Computed values

[DFT-PBEsol] Ni3As [I4/mmm]: bulk modulus = 206 GPa
[PET-OMat-S (machine-learned potential)] CuNiLaSi [P-6m2]: bulk modulus = 94 GPa